Computed values

We ran BSE on r2SCAN on (HF)$_{3}$(NF$_{3}$) (R3, no. 146) and found that its X-ray linear dichroism (XLD) at the nitrogen K edge is 16.210 Mb and its redshift of the first nitrogen K-edge peak from the conduction band onset by the Bethe-Salpeter equation is 9.4 eV.